Simulation summary

formula, symmetry, functional, result
AgCuF₃, P6₃/mmc, r²SCAN shifted to the HSE06 gap, "n_o(589 nm) 1.74; n (E ∥ c, λ = 589 nm) 1.95"
K₃Ag₂Zr₄F₂₃, P2₁/c, r²SCAN shifted to the HSE06 gap, refractive index along the b axis at 589 nm 1.56; refractive index at 589 nm at 38° to the c axis 1.57; 589 nm refractive index along an indicatrix axis inclined at 31° to a 1.64
RbCr₃S₅, C2/m, r²SCAN shifted to the HSE06 gap, "589 nm refractive index along an indicatrix axis inclined at 7° to a 2.94; n (λ = 589 nm, E nearly ⊥ ab) 3.03; refractive index along the b axis at 589 nm 3.17"
CaV₂O₄, R3m, r²SCAN+U shifted to the HSE06 gap, "n_o(589 nm) 2.18; n (E ∥ c, λ = 589 nm) 2.13"
YTiSbO₆, P312, r²SCAN shifted to the HSE06 gap, "n_o(589 nm) 2.08; n (E ∥ c, λ = 589 nm) 1.98"
Na₆Si₂Se₇, C2/c, r²SCAN+rVV10 shifted to the HSE06 gap, 589 nm refractive index along an indicatrix axis inclined at 35° to a 2.22; refractive index along the b axis at 589 nm 2.23; refractive index at 589 nm at 20° to the c axis 2.24
ReNCl₄, I4, r²SCAN+rVV10 shifted to the HSE06 gap, "n_o(589 nm) 4.54; n (E ∥ c, λ = 589 nm) 2.47"
KMoO₂(PO₄), Fddd, r²SCAN shifted to the HSE06 gap, "refractive index at 589 nm for light polarized along a 1.78; refractive index along the b axis at 589 nm 1.80; n (E ∥ c, λ = 589 nm) 1.92"
CoFeAlO₄, P4₁, r²SCAN+U shifted to the HSE06 gap, "n_o(589 nm) 2.17; n (E ∥ c, λ = 589 nm) 2.16"
SeOF, P1, r²SCAN+rVV10 shifted to the HSE06 gap, refractive index at 589 nm at 16° to the c axis 1.97; n(589 nm) at 37° from the b axis 2.22; 589 nm refractive index along an indicatrix axis inclined at 36° to a 2.37
KIn₂UCl₈, P2/m, r²SCAN+rVV10 shifted to the HSE06 gap, refractive index at 589 nm normal to the ab plane 1.67; refractive index along the b axis at 589 nm 1.97; refractive index at 589 nm for light polarized along a 2.00
K₂TlRuBr₆, P-1, r²SCAN+rVV10 shifted to the HSE06 gap, 589 nm refractive index along an indicatrix axis inclined at 56° to a 1.99; 589 nm refractive index along an indicatrix axis inclined at 35° to a 2.23; refractive index at 589 nm at 27° to the c axis 2.32
C₁₅H₁₆N₂O₅, P2₁, r²SCAN+rVV10 shifted to the HSE06 gap, refractive index along the b axis at 589 nm 1.60; n(589 nm) nearly ⊥ bc 1.85; refractive index at 589 nm at 4° to the c axis 2.01
Rb₂S, Pnma, r²SCAN+rVV10 shifted to the HSE06 gap, "refractive index at 589 nm for light polarized along a 1.93; refractive index along the b axis at 589 nm 1.93; n (E ∥ c, λ = 589 nm) 1.95"
CdSn2Br6, R-3m, r²SCAN+rVV10 shifted to the HSE06 gap, "n_o(589 nm) 2.39; n (E ∥ c, λ = 589 nm) 2.36"
CuFeO₃, R-3, r²SCAN+U shifted to the HSE06 gap, "n_o(589 nm) 4.00; n (E ∥ c, λ = 589 nm) 4.31"
Cs2CdH2Br6, C2/m, r²SCAN+rVV10 shifted to the HSE06 gap, 589 nm refractive index along an indicatrix axis inclined at 64° to a 1.78; refractive index along the b axis at 589 nm 1.86; refractive index at 589 nm at 24° to the c axis 1.88
NaY₂US₆, R3, r²SCAN+rVV10 shifted to the HSE06 gap, "n_o(589 nm) 2.42; n (E ∥ c, λ = 589 nm) 2.41"
Li₄CuNpO₆, C2, r²SCAN shifted to the HSE06 gap, refractive index at 589 nm at 32° to the c axis 2.02; refractive index along the b axis at 589 nm 2.13; 589 nm refractive index along an indicatrix axis inclined at 16° to a 2.21
Sr3MgV2O9, P-3m1, r²SCAN shifted to the HSE06 gap, "n_o(589 nm) 2.55; n (E ∥ c, λ = 589 nm) 2.44"
BaZn₂As₂, P-3m1, r²SCAN shifted to the HSE06 gap, "n_o(589 nm) 4.19; n (E ∥ c, λ = 589 nm) 4.28"
CsSrP, P4/nmm, r²SCAN+rVV10 shifted to the HSE06 gap, "n_o(589 nm) 2.71; n (E ∥ c, λ = 589 nm) 2.70"
CdGa2SiO6, C2/c, r²SCAN shifted to the HSE06 gap, 589 nm refractive index along an indicatrix axis inclined at 11° to a 1.77; refractive index along the b axis at 589 nm 1.79; refractive index at 589 nm at 14° to the c axis 1.80
Ra₂P₂S₆, P2₁/c, r²SCAN+rVV10 shifted to the HSE06 gap, "refractive index along the b axis at 589 nm 2.24; n (E ∥ c, λ = 589 nm) 2.30; refractive index at 589 nm normal to the bc plane 2.36"